DFT results

r²SCAN+rVV10 predicts that C$_5$H$_5$O$_2$N$_3$ in No. 11 has a field gradient Vzz (O) of -13.4 ×10²¹ V/m², a field gradient's asymmetry (O) of 0.29, a quadrupole coupling size (O) of 8.31 MHz and a highest NQR line (O) of 2.45 MHz.
r²SCAN+U shifted to the HSE06 gap predicts that ScCrNbO6 in P-31c has a refractive index at long wavelengths of 2.35, an electronic permittivity of 5.51, a refractive index at 589 nm of 2.61, a birefringence at long wavelengths of 0.131, a birefringence at 589 nm of 0.133 and an onset of direct absorption at 1 per μm of 2.22 eV.
r²SCAN+rVV10 gives Ba2Te3 in P-1 a volume of 42 Å³ per atom.
DFT (r2SCAN) predicts that Ti$_2$Ni$_2$SnSb in No. 122 (at T = 600 K) (remark: metallic, and in good metals electrons carry most of the heat; the lattice part leaves out scattering by electrons, so may be too high) has a lattice thermal conductivity within one 100 nm grain (a) of 4.3 W/(m K), a lattice thermal conductivity within one 100 nm grain (b) of 4.3 W/(m K) and a lattice thermal conductivity within one 100 nm grain (c) of 4.2 W/(m K).